Simulation summary

formula & symmetry & system & theory & remark & result \\
\hline
SrNi2Si & Pmmn & - & r2SCAN & - & ρa(300 K) 7.9 uOhm cm; electrical resistivity along the b axis at 300 K 6.6 uOhm cm; electrical resistivity along the c axis at 300 K 150 uOhm cm \\
TaNb2Cr2Mo & Cmmm & -2.4% biaxial strain in the (010) plane & CHGNet 0.3.0 (machine-learned potential) & without LO-TO splitting & top zone-centre optical mode 264 cm⁻¹ \\
Sc4FeGa & P-1 & - & r2SCAN & - & E_form -0.23 eV/atom \\
SrCaMgAs2 & Cmc2_1 & n-type conduction & r2SCAN + spin-orbit coupling & - & max. power factor/τ (Seebeck magnitude ≥ 100 μV/K, T = 600 K) 10 ×10¹⁰ W/(m K² s); max. power factor/τ (Seebeck magnitude ≥ 100 μV/K, T = 900 K) 22 ×10¹⁰ W/(m K² s) \\